Simulation summary

Q: What does PET-OMat, harmonic, at constant volume, on a structure that the potential relaxed and DFT didn't give for Ni3Cu3Te (C2/m)?
A: The harmonic vibrational heat capacity at T = 298 K using a machine-learning force field (MLFF) is 164.5 J/(mol K).

Task: estimate the r²SCAN result for tetragonal Sc3CuAu2 (P4/mmm).
Answer: energy above the convex hull 10 meV/atom, energy of cohesion 4.46 eV per atom, Fermi-level density of states 0.60 per eV per atom, Sommerfeld constant without mass enhancement 8.46 mJ/(mol K²), crystal density 8.82 g cm⁻³ and heat of formation with spin-orbit effects included -0.684 eV per atom

Task: estimate the PBEsol+DMFT result for Mg2LaScMn4Al2 (C222).
Answer: Sommerfeld constant 87.43 mJ/(mol K²)

Task: estimate the PET-OMAD-S (machine-learned potential) result for orthorhombic InGa2As3 (Imm2).
Answer: lowest Γ-point phonon frequency excluding acoustic modes (imaginary reported as negative) 53.34 cm^-1, coefficient of linear expansion at room temperature averaged over the three principal axes 6.205 ppm/K, Grüneisen constant γ at room temperature 0.687, heat capacity at room temperature under constant pressure 141.72 J/(mol K) and standard entropy at 298.15 K 217.38 J/(mol K)

Q: What does r²SCAN give for hexagonal BaPd3Sn2 (P6/mmm)?
A: The energy above the convex hull is 53 meV/atom, the energy of cohesion is 4.12 eV per atom, the Fermi-level density of states is 0.64 per eV per atom, the Sommerfeld constant without mass enhancement is 9.06 mJ/(mol K²), the crystal density is 8.49 g cm⁻³ and the heat of formation with spin-orbit effects included is -0.642 eV per atom.

Task: estimate the PBEsol+DMFT result for tetragonal Pd2NiGa (P4/mmm) (remark: doubtful: differences from other cells or methods may come from unequal k-meshes, smearings or other settings).
Answer: Sommerfeld constant 44.04 mJ/(mol K²)

Q: What does r²SCAN give for hexagonal Ba3InCl3F6 (P63/m)?
A: The constant-volume heat capacity at 50 K is 95 J/(mol K), the constant-volume heat capacity at 100 K is 191 J/(mol K), the constant-volume heat capacity at 200 K is 270 J/(mol K), the constant-volume heat capacity at 298 K is 298 J/(mol K), the constant-volume heat capacity at 600 K is 317 J/(mol K) and the constant-volume heat capacity at 1000 K is 321 J/(mol K).

Task: estimate the r²SCAN result for ScMnRhPd (F-43m).
Answer: energy above the convex hull 53 meV/atom, energy of cohesion 4.96 eV per atom, Fermi-level density of states 0.39 per eV per atom, Sommerfeld constant without mass enhancement 3.72 mJ/(mol K²) and crystal density 8.15 g cm⁻³

Q: What does PBEsol+DMFT give for monoclinic ordered Hf0.5Ti0.5SeTe (P2/m) (uniaxial strain ∥ [010]: -1%)?
A: The Sommerfeld constant is 1.842 mJ/(mol K²).

Q: What does r²SCAN give for trigonal Ba3Sc2WO9 (P-3m1)?
A: The phonon entropy Sph(50 K) is 27 J/(mol K), the phonon entropy Sph(100 K) is 98 J/(mol K), the phonon entropy Sph(200 K) is 237 J/(mol K), the phonon entropy Sph(298 K) is 350 J/(mol K), the phonon entropy Sph(600 K) is 582 J/(mol K) and the phonon entropy Sph(1000 K) is 765 J/(mol K).

Q: What does r2SCAN+DMFT at 600 K with a fixed double counting give for Cr3B4 (Immm) (double counting: fixed, bands: r2scan, kelvin: 600)?
A: The spectral weight on magnetic ions normalised to the total at the poorer edge of the DMFT energy gap, assigned 0 if there is no gap or a broad band sets it is 0.00 % and the electronic heat capacity coefficient by DMFT is 11.97 mJ/(mol K²).

Task: estimate the r²SCAN result for orthorhombic Sc2Sn (Cmcm).
Answer: energy above the convex hull 95 meV/atom, energy of cohesion 4.35 eV per atom, Fermi-level density of states 0.69 per eV per atom, Sommerfeld constant without mass enhancement 4.86 mJ/(mol K²), crystal density 5.06 g cm⁻³ and heat of formation with spin-orbit effects included -0.578 eV per atom

Q: What does r2SCAN, harmonic give for tetragonal Ta4WSi3 (I4/mcm)?
A: The ratio of the frequencies just above and just below the lowest phonon gap in r2SCAN (1 for a gapless spectrum) is 1.54, the E_ZPE (r2SCAN) is 42.0 meV/atom and the vibrational entropy S_vib at 298 K (r2SCAN) is 231.2 J/(mol K).

Task: estimate the r²SCAN result for Au5GaAl (Imma).
Answer: energy above the convex hull 66 meV/atom, energy of cohesion 3.51 eV per atom, Fermi-level density of states 0.33 per eV per atom, Sommerfeld constant without mass enhancement 5.39 mJ/(mol K²), crystal density 13.82 g cm⁻³ and heat of formation with spin-orbit effects included -0.159 eV per atom

Task: estimate the r2SCAN+rVV10 result for rhombohedral La2PSe (R-3m).
Answer: energy above the convex hull 0.0 meV/atom, energy of cohesion 5.80 eV per atom, Fermi-level density of states 0.39 per eV per atom, Sommerfeld constant without mass enhancement 3.68 mJ/(mol K²) and crystal density 5.77 g cm⁻³

Task: estimate the r²SCAN result for tetragonal La2Pt4ZnAs3 (P-4m2).
Answer: energy above the convex hull 108 meV/atom, energy of cohesion 5.08 eV per atom, Fermi-level density of states 0.44 per eV per atom, Sommerfeld constant without mass enhancement 10.4 mJ/(mol K²), crystal density 11.47 g cm⁻³ and heat of formation with spin-orbit effects included -0.987 eV per atom

Task: estimate the r2SCAN+rVV10 result for amorphous Hf71Al19Zr10 oxide (remark: a learned potential made the glass).
Answer: S_vib(300 K) 2.30 k_B per atom and ZPE 71.4 meV/atom

Task: estimate the PBEsol+DMFT result for hexagonal CaNi3In2 (P6/mmm).
Answer: Sommerfeld constant 6.882 mJ/(mol K²)

Task: estimate the r²SCAN result for monoclinic SrPtP2 (P2/m).
Answer: energy above the convex hull 48 meV/atom, energy of cohesion 4.60 eV per atom, Fermi-level density of states 0.08 per eV per atom, Sommerfeld constant without mass enhancement 0.76 mJ/(mol K²), crystal density 6.58 g cm⁻³ and heat of formation with spin-orbit effects included -1.022 eV per atom

Q: What does PBEsol+DMFT give for the (100) tetragonal Co4Ni5 surface (I4/mmm) (7.4 Å thick layer)?
A: The Sommerfeld constant is 237.15 mJ/(mol K²).

Q: What does r²SCAN give for tetragonal RuRh6Pt (P4/mmm)?
A: The energy above the convex hull is 6 meV/atom, the energy of cohesion is 5.59 eV per atom, the Fermi-level density of states is 1.15 per eV per atom, the Sommerfeld constant without mass enhancement is 21.60 mJ/(mol K²), the crystal density is 13.67 g cm⁻³ and the heat of formation with spin-orbit effects included is -0.017 eV per atom.

Task: estimate the PBEsol+DMFT result for tetragonal Ti2ZnSn (I4/mmm).
Answer: Sommerfeld constant 10.600 mJ/(mol K²)

Q: What does r²SCAN give for hexagonal LaNb6Sn6 (P6/mmm)?
A: The energy above the convex hull is 0.0 meV/atom, the energy of cohesion is 5.13 eV per atom, the Fermi-level density of states is 0.25 per eV per atom, the Sommerfeld constant without mass enhancement is 7.8 mJ/(mol K²), the crystal density is 8.27 g cm⁻³ and the heat of formation with spin-orbit effects included is -0.358 eV per atom.

Task: estimate the r²SCAN result for HoPdTl (P-62m) (remark: 4f levels left out).
Answer: energy above the convex hull 0.0 meV/atom, Fermi-level density of states 0.75 per eV per atom, Sommerfeld constant without mass enhancement 5.28 mJ/(mol K²), crystal density 12.12 g cm⁻³ and heat of formation with spin-orbit effects included -0.755 eV per atom

Task: estimate the PBEsol+DMFT result for Mn2AlB2 MAB phase (Cmmm) (+2% biaxial strain in the (001) plane).
Answer: Sommerfeld constant 20.220 mJ/(mol K²)

Q: What does PBEsol+DMFT give for Pt3Pd2In (Fddd) (at 5 GPa)?
A: The Sommerfeld constant is 8.472 mJ/(mol K²).

Q: What does r²SCAN give for La2AgIn (Pmm2)?
A: The energy above the convex hull is 33 meV/atom, the energy of cohesion is 3.72 eV per atom, the Fermi-level density of states is 1.00 per eV per atom, the Sommerfeld constant without mass enhancement is 9.48 mJ/(mol K²) and the crystal density is 7.26 g cm⁻³.

Task: estimate the r2SCAN+rVV10 result for (ZrO2)0.75(Nb2O5)0.25 glass (remark: a learned potential made the glass).
Answer: S_vib(300 K) 2.29 k_B per atom and ZPE 69.8 meV/atom

Q: What does PBEsol+DMFT give for a nanosheet of tetragonal cobalt(II) telluride (CoTe) (P4/nmm) (thickness of 4 layers)?
A: The Sommerfeld constant is 7.236 mJ/(mol K²).

Task: estimate the r²SCAN result for hexagonal Y3Ni2IrIn3 (P-62m).
Answer: energy above the convex hull 57 meV/atom, energy of cohesion 4.59 eV per atom, Fermi-level density of states 0.84 per eV per atom, Sommerfeld constant without mass enhancement 17.73 mJ/(mol K²), crystal density 8.21 g cm⁻³ and heat of formation with spin-orbit effects included -0.589 eV per atom

Q: What does r²SCAN give for monoclinic Ba4CeRh3O12 (C2/m)?
A: The energy above the convex hull is 0.0 meV/atom, the energy of cohesion is 5.41 eV per atom, the Fermi-level density of states is 0.31 per eV per atom, the Sommerfeld constant without mass enhancement is 14.8 mJ/(mol K²) and the crystal density is 6.78 g cm⁻³.

Task: estimate the PBEsol+DMFT result for monoclinic FeCo2Rh (C2/m).
Answer: Sommerfeld constant 52.04 mJ/(mol K²)